Calculated properties

r2SCAN run on orthorhombic Ni12GaB5 in Immm, No. 71 finished: Bader volume averaged over Ni sites = 10.0 Å^3, Bader volume averaged over Ga sites = 10.9 Å^3, Bader volume averaged over B sites = 6.8 Å^3
r2SCAN run on tetragonal SrY2Ag in P4mm, No. 99 finished: Bader volume averaged over Sr sites = 24.9 Å^3, Bader volume averaged over Y sites = 33.2 Å^3, Bader volume averaged over Ag sites = 36.7 Å^3